First-principles data

compound; symmetry; method; remark; result
Al₃MnN₄; No. 8; r2SCAN; -; "volume of the conventional unit cell 172.2 Å³; number of atoms in the cell 16; volume per atom 10.76 Å³"
AsNb₂Ni; No. 11; r2SCAN; -; "conventional cell volume (8 atoms) 123.0 Å³; volume per atom 15.37 Å³"
Ag₂S₂SnTe₂Zn; No. 40; PBEsol; -; "volume of the unit cell 847.4 Å³; number of formula units Z 4"
Hg₄Se₃Te₃Zn₂; No. 6; PBEsol; -; "unit cell volume (Z = 1) 352.6 Å³; volume per atom 29.38 Å³"
MoNi₁₄W; No. 123; r2SCAN; -; "conventional cell volume 176.6 Å³; number of atoms in the cell 16; volume per atom 11.04 Å³"
Fe₄MnNiPd₂; No. 123; PBEsol; -; "unit-cell volume 98.86 Å³; number of atoms in the cell 8; volume per atom 12.36 Å³"
AlLu₃Pt₃Si₂; No. 189; PBE; -; "volume of the conventional unit cell 161.0 Å³; number of atoms in the cell 9; volume per atom 17.89 Å³"
LiInO2; I-42d; r2SCAN; -; "unit cell volume 205.5 Å³; number of atoms in the cell 16; volume per atom 12.84 Å³"
Ni₂Pd₄Si₃; No. 38; MACE-MPA-0 (machine-learned potential); -; unit cell volume (Z = 2) 239.7 Å³
Al₂CrFe₂Ir₂Ti; No. 115; WC; not the ground state; unit cell volume (Z = 1) 102.3 Å³
Ge₂Mg₂PSb₃; No. 5; HSE06; -; "unit cell volume 458.6 Å³; number of formula units Z 2"
Cd₂Hg₂SSe₇Zn₄; No. 6; Stillinger-Weber (force field); -; "volume of the conventional unit cell 397.7 Å³; number of formula units Z 1; volume per atom 24.86 Å³"